Simulation summary

formula; space group; system; method; remark; result
NiPd2Pt9; P4/mmm; -; r2SCAN + spin-orbit coupling; -; spin-only magnetisation 0.21 T
rhombohedral Sr3Mg7Ag2; R-3m, No. 166; -; r²SCAN; -; "principal component of the electric field gradient at the silver site -3.64 ×10²¹ V/m²; Ag quadrupolar asymmetry parameter ηQ 0.00"
hexagonal Th5Pb4; P63/mcm, No. 193; -; r²SCAN; -; avg. Im ε_inter for λ from 800 to 2500 nm 37
RbCu2TaTe4; Ama2; electrons; r2SCAN + spin-orbit coupling; The undoped crystal's own electrons and holes change the coefficient by 10 μV/K or more up to 10¹⁸ per cm³ at 900 K, and the second set's often at heavier doping and lower temperature too. Those values hang on the gap, and on giving electrons and holes the same relaxation time. r2SCAN usually makes a gap too narrow. HSE06 gives these bands a gap of 1.70 eV; "Seebeck coefficient (1e+18 cm⁻³ doping, 900 K) -693 μV K⁻¹; Seebeck coefficient (1e+19 cm⁻³ doping, 900 K) -569 μV K⁻¹; Seebeck coefficient (1e+20 cm⁻³ doping, 900 K) -371 μV K⁻¹; Seebeck coefficient (1e+21 cm⁻³ doping, 900 K) -171 μV K⁻¹"